1. Br4HgMn (No. 166): r²SCAN magnetization μ_0M (r2SCAN) 0.35 T